Formula; Symmetry; System; Method; Remark; Result
zinc-blende ZnS; -; Na dopant on a Zn site neighboring a missing Zn atom; r²SCAN; "the host may rearrange around Na_Zn–v_Zn(0); Na_Zn–v_Zn can rearrange into a lower defect; the host may rearrange around v_Zn(+1)"; binding energy (positive if they attract) (Na_Zn(-1) + v_Zn(+1) → Na_Zn–v_Zn(0)) 1.16 eV
Ca3ZnCoO6; C2/c; neutral missing Ca atom, Wyckoff 4e, x = 0, y = 0.12, z = 0.25, calcium-rich growth conditions; r2SCAN+U; -; change of net moment 1.8 μB
Ca2Ni3O8; C2/m; -; r2SCAN+U; -; mean electron effective mass 2.10 m_e
LaCe2UO8; Pmmm; -; r2SCAN+U; -; net magnetic moment 0.00 μB/atom